DFT results

Compound	Space group	Case	Method	Remark	Result
LaVO₄	P2₁/c	N-on-O substitution, Wyckoff position 4e (0.34, 0.61, 0.02), at the chemical potential limit most favorable to the defect	r²SCAN with HSE06 band edges	further charges may be stable	formation energy with Fermi level at valence band top (charge +3) -2.97 eV; formation energy with Fermi level at valence band top (charge +2) -1.09 eV; formation energy with Fermi level at valence band top (charge +1) 0.60 eV; formation energy with Fermi level at valence band top (charge 0) 2.90 eV; formation energy with Fermi level at valence band top (charge -1) 4.89 eV
Ta4VC2N3	P3m1	-	PBEsol	-	lowest optical phonon at the zone centre (negative if imaginary) 77.52 cm⁻¹; resistivity from phonons at 300 K (in the basal plane) 15.04 μΩ cm; electron-phonon coupling constant λ 0.320; electrons' mean free path at 300 K 5.551 nm
TaFeNiIr	Pmmm	-	r2SCAN	-	states at the Fermi level 0.37 per eV per atom
MgMn₂Br₆	C2/m	-	r²SCAN+U+rVV10	-	hole density of states mass 4.5 m_e; effective density of valence states at 300 K 2.4e+20 per cm³; distance to the next valence band of its spin 0.03 eV
R-phase BiFeO₃	-	-	PBEsol	-	electron effective mass 3.88 m_e
Sc₅Ir₃	C2/m	-	r2SCAN	-	states at the Fermi level 0.66 per eV per atom
YNi₄As₂	P4₂/mnm	-	r2SCAN	-	bulk modulus 160 GPa
Mn₂Pd₃CuIn₂	R3m	-	r2SCAN	-	formation energy -0.4 eV/atom
CoFeBr₆	C2/m	-	r²SCAN+U+rVV10	-	distance to the next valence band of its spin 0.09 eV
amorphous HfAlSiOx (Hf:Al:Si = 65:27:8)	-	-	r²SCAN+rVV10	a learned potential made the glass; this method failed its lab check; its conductivities tend to be low	Allen-Feldman thermal conductivity at 300 K 0.827 W/(m K); thermal diffusivity at 300 K 0.334 mm²/s
wurtzite ZnO	P6₃mc	Ag-on-Zn substitution adjacent to a S-on-O substitution	HSE06	-	transition level above valence band (+3/0) 0.74 eV; transition level below conduction band (+3/0) 1.79 eV; transition level above valence band (0/-1) 1.57 eV; transition level below conduction band (0/-1) 0.96 eV
amorphous ZnAlSiSnOx (Zn:Al:Si:Sn = 57:18:18:7)	-	-	r²SCAN+rVV10	a learned potential made the glass	mean Born charge (Al) 2.78 e; mean Born charge (O) -1.90 e; mean Born charge (Si) 3.21 e; mean Born charge (Sn) 3.82 e; mean Born charge (Zn) 2.11 e